Calculated properties

At the DFT-PBEsol level, TiNbFe₄ (P3̄m1) (remark: the magnetic order is undecided) shows a total spin moment of 0.00 μB per formula unit.

According to DFT (r2SCAN), HfTiN (P3m1) has a total spin moment of 0.25 μB per formula unit.